DFT results

[the study of a defect (r²SCAN, along one configuration coordinate)] Al4C2SeS (I-4), Mg on Al's site: FWHM of the defect emission band at 300 K = 0.34 eV, total Huang-Rhys (HR) factor of the defect centre = 5.3